Calculated properties

Li₂Rh₄Bi₃ (P6₃/mcm, no. 193); r2SCAN+rVV10; calculated density 11.16 g/cm^3; E_coh 3.99 eV atom⁻¹; electronic DOS g(E_F) 0.522 per eV per atom